{"formula": "rubidium lithium tin chloride (RbLiSnCl6)", "sg": "P312", "case": "at 4 GPa", "xc": "DFT-r2SCAN", "softest optical mode frequency at q = 0 (negative if unstable) [cm⁻¹]": 11.82, "average ε∞": 2.880, "directionally averaged long-wavelength refractive index": 1.697, "birefringence Δn (ne − no)": -0.048}
{"formula": "barium titanium tin sulfide (Ba2TiSnS6)", "sg": "P4mm", "xc": "DFT-HSE06", "calculated VBM–CBM gap [eV]": 0.61}
{"formula": "Ni-Sn compound Ni2Sn3", "sg": "P63/mmc", "xc": "PET-OMat-S (machine-learned potential)", "mean atomic volume [Å3/atom]": 19.2}
{"formula": "Cs3(B12H12)Cl", "sg": "R-3m", "case": "p-type transport", "xc": "HSE06 + spin-orbit coupling", "Seebeck coefficient S at T = 900 K and doping concentration 1e+18 cm⁻³ [μV/K]": 828, "Seebeck coefficient S at T = 900 K and doping concentration 1e+19 cm⁻³ [μV/K]": 630, "Seebeck coefficient S at T = 900 K and doping concentration 1e+20 cm⁻³ [μV/K]": 431, "Seebeck coefficient S at T = 900 K and doping concentration 1e+21 cm⁻³ [μV/K]": 230}